Q: What does GGA-PBE give for rhombohedral YFe$_3$ in R$\bar{3}$m?
A: The unit cell volume (hexagonal axes, Z = 9) is 544.0 Å³ and the volume per atom is 15.11 Å³.

Q: What does r²SCAN give for monoclinic CaPmReN$_4$ in P2$_1$/m?
A: The unit cell volume (Z = 2) is 260.1 Å³.

Q: What does MACE-MPA-0+D3(BJ) (machine-learned potential) give for tetragonal BaCaCu$_4$O$_4$ in I$\bar{4}$m2?
A: The unit cell volume is 297.1 Å³ and the number of formula units Z is 2.

Task: estimate the r²SCAN result for Ru3Pt5Al8 in Pm-3m.
Answer: unit cell volume (16 atoms) 220.6 Å³

Task: estimate the PET-OMAD-S (machine-learned potential) result for orthorhombic InBPAs in Pmm2.
Answer: conventional cell volume 74.49 Å³ and number of atoms in the cell 4

Q: What does GGA-PBEsol give for ZrMoSiGe in Pmmm (remark: doubtful: it relaxed to a cell whose proportions differ from the given one's by over 8%)?
A: The conventional cell volume (4 atoms) is 64.75 Å³.

Task: estimate the r²SCAN result for tetragonal ThNiPN in P4/nmm.
Answer: unit-cell volume (Z = 2) 131.2 Å³

Q: What does r²SCAN give for monoclinic CaTi$_2$TeO$_8$ in C2/m?
A: The conventional cell volume (Z = 2) is 290.9 Å³.

Task: estimate the GGA-PBE result for fcc Fe in Fm$\bar{3}$m (remark: not the ground state).
Answer: unit cell volume (4 atoms) 42.69 Å³

Task: estimate the r2SCAN+SOC result for monoclinic Rb$_2$K$_2$AuICl$_2$ in P2/m.
Answer: unit cell volume (8 atoms) 310.0 Å³

Q: What does MACE-MPA-0 (machine-learned potential) give for trigonal TiNbMo$_2$N$_4$ in P$\bar{3}$m1?
A: The cell volume V (Z = 2) is 162.5 Å³.

Task: estimate the HSE result for monoclinic Cu$_2$ZnSiTe$_2$S$_2$ in C2.
Answer: volume of the unit cell 355.8 Å³ and number of atoms in the cell 16